Computed values

SrSnN2 (I-42d) by DFT (r2SCAN) => highest polar longitudinal frequency 698 cm-1
K2NiAs2 (Cmcm) by r2SCAN and r2SCAN+rVV10 => highest polar longitudinal frequency 337 cm-1
MnPS3 (C2/m) by PBEsol+U => highest polar longitudinal frequency 589 cm-1